DFT results

According to SevenNet-0 (machine-learned potential), α-quartz GeO$_{2}$ has a volume of the unit cell of 128.9 Å³ and a number of formula units Z of 3. According to r2SCAN+U+rVV10, delafossite AgFeO$_{2}$ (R$\bar{3}$m) has a unit-cell volume (hexagonal axes, Z = 3) of 148.1 Å³. At the r2SCAN level, SnGe$_{3}$Si$_{8}$ (Cm) shows a cell volume of 522.9 Å³ and a number of formula units Z of 2. According to PBE+D3(BJ), SnO (Pmn2$_{1}$) has a cell volume of 74.15 Å³, a number of atoms in the cell of 4 and a volume per atom of 18.54 Å³. According to LDA, Ta2W2Se7Te (Cm) has a cell volume V of 494.0 Å³ and a number of atoms in the cell of 24. According to r2SCAN+rVV10, ZnFeAl$_{2}$Te$_{6}$ (P2) has a conventional cell volume of 2310 Å³ and a number of formula units Z of 8. According to PBEsol, Cu4P3S4 (P-1) has a conventional cell volume (22 atoms) of 392.1 Å³. At the PBEsol level, Rh$_{3}$Zn$_{2}$Sb (P$\bar{3}$m1) shows a unit cell volume (6 atoms) of 85.98 Å³ and a volume per atom of 14.33 Å³. According to PBEsol, WP2 (C2/m) has a unit-cell volume (12 atoms) of 173.3 Å³ and a volume per atom of 14.44 Å³. At the r2SCAN level, CaScPd$_{2}$ (P4/mmm) shows a unit-cell volume of 78.92 Å³ and a number of formula units Z of 1. At the PBE level, Ni$_{2}$PAsS$_{2}$ (P2$_{1}$) shows a volume of the unit cell (Z = 2) of 178.7 Å³ and a volume per atom of 14.89 Å³. According to PET-MAD-S 1.6 (machine-learned potential), WRu3AlGa (I4/mmm) has a volume of the conventional unit cell of 332.7 Å³, a number of formula units Z of 4 and a volume per atom of 13.86 Å³. According to vdW-DF3-opt2, ScSbO$_{4}$ (P2$_{1}$/c) has a volume of the conventional unit cell of 144.7 Å³ and a number of formula units Z of 2. At the r2SCAN level, Nb$_{3}$MoWAl (Cm) shows a volume of the conventional unit cell of 203.0 Å³ and a number of atoms in the cell of 12. According to MACE-MPA-0 (machine-learned potential), PuSe$_{2}$ (P4/nmm) has a volume of the conventional unit cell (Z = 2) of 138.1 Å³. At the LDA level, Rh2CuAl (Fm-3m) shows a volume of the unit cell of 201.2 Å³ and a number of formula units Z of 4.